Computed values

When BaMg₂S₃ (Immm) is calculated with PBEsol, the volume per atom is 22.6 Å³/atom.
We ran PBEsol on Ag₂FeCuP₂O₈ (P-4) (-1.5% [001] uniaxial strain) and found that its volume per atom is 13.0 Å³/atom.
When Cr₆CN₃ (R3) is calculated with r2SCAN, the volume per atom is 9.7 Å³/atom.
When Sc₄Te₃S₂ (C2/m) is calculated with r2SCAN, the volume per atom is 25.2 Å³/atom.